Within r2SCAN, the 155Gd nuclear gamma resonance (NGR) spectrum of Gd4ZrO4Se4 in C2/m is found to have a site-averaged isomer shift δ_IS (rel. to SmPd3 source) of 0.55 mm/s.